First-principles data

## RuSiP3O11 [R-3c], neutral O vacancy, site 36f at 0.09 0.22 0.87, O-rich
DFT (r2SCAN) results
E_f (unrelaxed): 4.69 eV
ΔM_net: 0.0 μB

## L12 Pd₃V, neutral point defect Vac_{Pd}, at the Pd-rich extreme
DFT (r2SCAN) results
E_f (unrelaxed): 1.85 eV

## rutile TiO2 [P42/mnm], neutral O vacancy, O-rich
DFT (r2SCAN) results
E_f (unrelaxed): 6.22 eV

## GeSbTe3 [R-3], neutral Sb vacancy, Sb-rich
r2SCAN+rVV10 results
E_f (unrelaxed): 1.51 eV

## MoNiP₈ [P3̄1c], neutral point defect V_{Mo}, at the Mo-rich extreme
DFT (r2SCAN) results
E_f (unrelaxed): 3.47 eV
ΔM_net: 0.0 μB

## B₆CaO₁₀ [P2₁/c], neutral point defect V_{B}, lattice site 4e, (x, y, z) = (0.33, 0.55, 0.25), at the B-rich chemical potential
DFT (r2SCAN) results
E_f (unrelaxed): 11.06 eV
ΔM_net: 1 μB

## Ni₂TaTe₂ [Pnma], neutral point defect V_{Ta}, at the Ta-rich extreme
r2SCAN+rVV10 results
remark: ends as Ni on Ta's site beside a vacancy of Ni
E_f (unrelaxed): 3.72 eV
ΔM_net: 0.0 μB

## CuMgP [Pnma], neutral point defect V_{Mg}, at the Mg-rich extreme
DFT (r2SCAN) results
E_f (unrelaxed): 1.24 eV
ΔM_net: 0.0 μB

## CaPtSn [Pnma], neutral point defect V_{Ca}, at the Ca-rich extreme
DFT (r2SCAN) results
E_f (unrelaxed): 3.24 eV
ΔM_net: 0.0 μB

## Ba4ZrRu3O12 [R-3m], neutral O vacancy, site 18h at 0.16 0.84 0.46, O-rich
DFT (r2SCAN) results
E_f (unrelaxed): 4.11 eV
ΔM_net: 0.0 μB

## CoSn₂ [I4/mcm], neutral point defect V_{Sn}, at the Sn-rich extreme
DFT (r2SCAN) results
E_f (unrelaxed): 1.55 eV
ΔM_net: 0.0 μB

## C₆Hf₅Ta [C2/m], neutral point defect V_{C}, 8j, frac. coords. 0.25 0.34 0.75, μ_C at the C-rich limit
DFT (r2SCAN) results
E_f (unrelaxed): 2.06 eV
ΔM_net: 0.0 μB

## BBa₃O₃Sb [P6₃/mmc], neutral point defect V_{Sb}, at the Sb-rich extreme
r2SCAN+rVV10 results
E_f (unrelaxed): 4.61 eV

## Fe₁₃Ge₃ [Pm3̄m], neutral point defect V_{Fe}, 8g position, fractional coordinates 0.25, 0.25, 0.25, Fe-rich chemical potential
DFT (r2SCAN) results
E_f (unrelaxed): 1.17 eV
ΔM_net: -2.2 μB

## Al₂CTe [I4̄2d], neutral point defect V_{Al}, at the Al-rich extreme
DFT (r2SCAN) results
E_f (unrelaxed): 5.27 eV
ΔM_net: 1 μB

## Ruddlesden-Popper Ba₂O₄Zr [I4/mmm], neutral point defect V_{Zr}, at the Zr-rich extreme
DFT (r2SCAN) results
E_f (unrelaxed): 17.57 eV
ΔM_net: 2 μB

## FeS₈Ti₄ [C2/m], neutral point defect V_{Ti}, 4i, frac. coords. 0.26 0 0.01, μ_Ti at the Ti-rich limit
DFT (r2SCAN) results
E_f (unrelaxed): 5.15 eV
ΔM_net: 3 μB

## BeS₄Zn₃ [I4̄2m], neutral point defect V_{Zn}, 2a site (0, 0, 0), Zn-rich conditions
DFT (r2SCAN) results
E_f (unrelaxed): 4.77 eV

## zircon (O₄SiZr), neutral point defect V_{Zr}, at the Zr-rich extreme
DFT (r2SCAN) results
E_f (unrelaxed): 20.99 eV
ΔM_net: 2 μB

## BaO₉Ti₄ [Pmmn], neutral point defect V_{O}, lattice site 4e, (x, y, z) = (0.25, 0.1, 0.76), at the O-rich chemical potential
DFT (r2SCAN) results
E_f (unrelaxed): 5.81 eV
ΔM_net: 0.0 μB

## Nb₆O₂₁Sr₇ [R3̄], neutral point defect V_{Nb}, Wyckoff position 6c at (0, 0, 0.31), Nb-rich limit
DFT (r2SCAN) results
E_f (unrelaxed): 8.24 eV

## PSe₅Zr₄ [C2/m], neutral point defect V_{Se}, 4i, frac. coords. 0.33 0 0.67, μ_Se at the Se-rich limit
DFT (r2SCAN) results
E_f (unrelaxed): 3.44 eV
ΔM_net: 0.0 μB

## SrPdIn4 [Cmcm], neutral Pd vacancy, Pd-rich
DFT (r2SCAN) results
E_f (unrelaxed): 1.90 eV
ΔM_net: 0.0 μB

## AuScSi [P6̄m2], neutral point defect V_{Au}, at the Au-rich extreme
DFT (r2SCAN) results
E_f (unrelaxed): 2.31 eV
ΔM_net: 0.0 μB